Simulation summary

Q: What does r2SCAN+rVV10 give for Ba2Sb2P5Br [P21/m]?
A: The calculated minimum direct band gap is 0.86 eV.

Q: What does hybrid DFT (HSE06) give for Ba2LaTaO6 [I4/m]?
A: The calculated minimum direct band gap is 5.23 eV, the density is 7.13 g cm⁻³ and the energy relative to the most stable decomposition products is -11 meV atom⁻¹.

Q: What does DFT (r2SCAN) give for GdRhAs [Pnma]?
A: The site magnetic moment (max.) is 7.05 μ_B, the volume magnetization μ0M is 0.00 T, the magnitude of the spin polarization at the Fermi level is 0.0 % and the E(lowest non-FM order) − E(FM) is -3 meV per magnetic atom.

Task: estimate the PET-OMat-S+D3(BJ) (machine-learned potential) result for a two-dimensional (2D) nanosheet of BiSbSeTe2 [R3m] (layer count 2).
Answer: energy of cleavage 0.40 J/m^2

Q: What does GW (G0W0 from PBE) give for B1 rubidium chloride?
A: The calculated energy band gap is 7.76 eV.
Experiment gives it a band gap of 8.2 eV (rocksalt, 80 K, direct, Γ15(3/2)-Γ1 interband threshold, optical absorption).

Task: estimate the DFT (PBE) result for Ca5SbAs2 [I4/mcm].
Answer: density 3.45 g cm⁻³, energy relative to the most stable decomposition products -9 meV atom⁻¹ and E_coh 3.36 eV per atom

Task: estimate the PET-OMat-S (machine-learned potential) result for TaRuRhCu [P4mm].
Answer: formation energy per atom -0.28 eV per atom

Task: estimate the DFT (r2SCAN) result for Y3Ru2Ge3 [Cmcm].
Answer: degree of current spin polarization (negative when minority-spin dominated) 0.0 %, lowest Drude plasma frequency in any crystal direction 1.72 eV, maximum directional plasma frequency ωp,max 2.79 eV, product of bulk resistivity and electron mean free path 34.0 10⁻¹⁶ Ω m², best-axis ρλ product 21.8 10⁻¹⁶ Ω m² and resistivity scaling figure of merit ρ0 × λ (worst axis) 50.6 10⁻¹⁶ Ω m²